Calculated properties

formula & symmetry & method & formation energy [eV/atom] & expt. \\
\hline
tin oxide (SnO2) & P3221, No. 154 & DFT-r2SCAN & -1.45 & SnO2 (tetragonal, P42/mnm): formation enthalpy = -581 kJ/mol (293 K) \\